Calculated properties

Formula & Symmetry & Functional & Volume of the conventional unit cell [Å³] & Number of formula units Z \\
\hline
BeCdGeTe$_{4}$ & I$\bar{4}$, No. 82 & DFT-r2SCAN & 429.9 & 2 \\